Task: estimate the r2SCAN result for RbCdInI$_{4}$Br$_{2}$ (space group No. 5).
Answer: mean bond length at the Br site for 2-fold coordination 2.779 Å and mean bond length at the I site for 2-fold coordination 2.956 Å